Calculated properties

Crystal, Space group, Functional, Remark, Result
MgFeO2, P4/mmm, SevenNet-l3i5 (machine-learned potential), -, volume of the conventional unit cell 45.48 Å³; number of formula units Z 1
ScCo2SiC, Cmcm, r2SCAN meta-GGA, -, cell volume (Z = 4) 237.4 Å³
monoclinic TiTaNbN₃, "C2/m, monoclinic", DFT-LDA, -, volume of the unit cell (Z = 4) 239.5 Å³; volume per atom 9.979 Å³
tetragonal K₂MgSiS₄, "P4/nbm, tetragonal", r2SCAN+rVV10, -, volume of the unit cell (16 atoms) 370.7 Å³; volume per atom 23.17 Å³
ThTe3O8, Ia-3, HSE06 hybrid DFT, -, cell volume 1744 Å³; number of atoms in the cell 96; volume per atom 18.17 Å³
monoclinic LiCoF₄, "P2₁/c, monoclinic", MACE-MPA-0 (machine-learned potential), not the ground state, unit cell volume 140.2 Å³; number of formula units Z 2
monoclinic Ba₄Zn₅Bi, "C2/m, monoclinic", DFT (PBEsol), -, unit cell volume 583.4 Å³; number of formula units Z 2
monoclinic La₃PtSn₃, "C2/m, monoclinic", r2SCAN meta-GGA, -, volume of the unit cell (Z = 4) 807.8 Å³